We ran BEEF-vdW on ZrTiSe6 (space group P-1, No. 2) (remark: doubtful: it includes the strain energy of another functional's geometry) and found that its ΔHf is -0.9 eV atom⁻¹. We ran r2SCAN on RbAcCuO3 (space group C2/m, No. 12) and found that its ΔHf is -2.1 eV atom⁻¹. When Ti3AuN (space group Pm-3m) is calculated with PBEsol, the ΔHf is -1.1 eV atom⁻¹. When Ta3WN4 (space group C2, No. 5) is calculated with r2SCAN+SOC, the ΔHf is -1.0 eV atom⁻¹. We ran r2SCAN on MgNiRhSn (space group F-43m, No. 216) and found that its ΔHf is -0.4 eV atom⁻¹. We ran r2SCAN+rVV10 on C8H8Cl2O4S (space group P-1, No. 2) and found that its ΔHf is -0.4 eV atom⁻¹. When AuGaSi2Sb4 (space group I-4) is calculated with r2SCAN, the ΔHf is 0.0 eV atom⁻¹. When C3H6Te (space group P2_1/c, No. 14) is calculated with r2SCAN+D3(BJ), the ΔHf is 0.0 eV atom⁻¹. We ran PBEsol on MgMoRh2 (space group P4/mmm, No. 123) and found that its ΔHf is -0.3 eV atom⁻¹. We ran PBEsol on Pb3CdSe3Te (space group R3m) and found that its ΔHf is -0.5 eV atom⁻¹. When K2BaFeO4 (space group I-4, No. 82) is calculated with r2SCAN+U, the ΔHf is -1.9 eV atom⁻¹. We ran r2SCAN on K2(ClF4)(HF2) (space group P-1, No. 2) and found that its ΔHf is -1.9 eV atom⁻¹. When In7P3AsSb3 (space group R3m, No. 160) is calculated with PET-MAD-S 1.6+D3(BJ) (machine-learned potential), the ΔHf is -0.2 eV atom⁻¹. When Pd4Cu (space group I4/m) is calculated with r2SCAN, the ΔHf is 0.0 eV atom⁻¹. We ran MS-PBEl on YScZr (space group I4mm) and found that its ΔHf is 0.1 eV atom⁻¹. We ran PET-OMat-S (machine-learned potential) on La2Al4Sn3Si (space group Amm2) (remark: doubtful: it relaxed to a cell whose proportions differ from the given one's by over 8%) and found that its ΔHf is -0.3 eV atom⁻¹. We ran r2SCAN on MgSn3 (space group Pm-3m, No. 221) and found that its ΔHf is 0.1 eV atom⁻¹. We ran r2SCAN+SOC on CsSnTeS2 (space group P1, No. 1) and found that its ΔHf is -0.7 eV atom⁻¹. We ran PBEsol on SnPb2STe2 (space group C2/m, No. 12) and found that its ΔHf is -0.4 eV atom⁻¹. When NaHf3TaC3Se2 (space group R3m, No. 160) is calculated with r2SCAN, the ΔHf is -1.1 eV atom⁻¹. We ran r2SCAN on Ca2Pt2InGa3 (space group Cm, No. 8) and found that its ΔHf is -0.8 eV atom⁻¹. We ran r2SCAN+SOC on Zn6SnSiNF (space group F-43m, No. 216) and found that its ΔHf is 0.2 eV atom⁻¹. We ran r2SCAN+rVV10 on Na3BaAs2 (space group Immm) and found that its ΔHf is -0.8 eV atom⁻¹. We ran r2SCAN on BaSrGa4Te8 (space group C222) and found that its ΔHf is -0.9 eV atom⁻¹.